Calculated properties

According to r²SCANh, Na2LiScO2(N3)2 (Cm) has a unit cell volume of 273.8 Å³, a number of formula units Z of 2 and a volume per atom of 11.41 Å³.
According to rigid-ion Morse (force field), MgZn3O4 (I-42m) has a unit cell volume of 188.3 Å³ and a number of formula units Z of 2.